Calculated properties

* MgMnSe2 (R3m): r²SCAN+rVV10 S_vib(50 K) 21.2 J/(mol K), S_vib(100 K) 52.8 J/(mol K), S_vib(200 K) 104.8 J/(mol K), S_vib(298 K) 140.8 J/(mol K), S_vib(600 K) 207.6 J/(mol K), S_vib(1000 K) 258.0 J/(mol K)
* Sr2Ag(BO3)2 (C2/m): r2SCAN meta-GGA S_vib(50 K) 20 J/(mol K), S_vib(100 K) 69 J/(mol K), S_vib(200 K) 160 J/(mol K), S_vib(298 K) 230 J/(mol K), S_vib(600 K) 382 J/(mol K), S_vib(1000 K) 510 J/(mol K)
* CsIOF4 (Pnma): r2SCAN meta-GGA S_vib(50 K) 50.4 J/(mol K), S_vib(100 K) 106.4 J/(mol K), S_vib(200 K) 186.2 J/(mol K), S_vib(298 K) 242.9 J/(mol K), S_vib(600 K) 354.2 J/(mol K), S_vib(1000 K) 441.0 J/(mol K)
* SrMgCo(PO4)2 (P-1): r²SCAN+U S_vib(50 K) 14 J/(mol K), S_vib(100 K) 56 J/(mol K), S_vib(200 K) 148 J/(mol K), S_vib(298 K) 226 J/(mol K), S_vib(600 K) 404 J/(mol K), S_vib(1000 K) 556 J/(mol K)
* Ba3In(BO3)3 (R-3): r2SCAN meta-GGA S_vib(50 K) 29 J/(mol K), S_vib(100 K) 98 J/(mol K), S_vib(200 K) 227 J/(mol K), S_vib(298 K) 328 J/(mol K), S_vib(600 K) 547 J/(mol K), S_vib(1000 K) 733 J/(mol K)
* BaTi2O5 (C2): r2SCAN meta-GGA S_vib(50 K) 10.4 J/(mol K), S_vib(100 K) 39.2 J/(mol K), S_vib(200 K) 104.0 J/(mol K), S_vib(298 K) 159.2 J/(mol K), S_vib(600 K) 279.2 J/(mol K), S_vib(1000 K) 376.8 J/(mol K)
* NaY3SiS7 (P6_3): r2SCAN meta-GGA S_vib(50 K) 23 J/(mol K), S_vib(100 K) 91 J/(mol K), S_vib(200 K) 226 J/(mol K), S_vib(298 K) 326 J/(mol K), S_vib(600 K) 522 J/(mol K), S_vib(1000 K) 672 J/(mol K)
* Ba2BiF8 (Imm2): r2SCAN meta-GGA S_vib(50 K) 42 J/(mol K), S_vib(100 K) 118 J/(mol K), S_vib(200 K) 251 J/(mol K), S_vib(298 K) 345 J/(mol K), S_vib(600 K) 528 J/(mol K), S_vib(1000 K) 666 J/(mol K)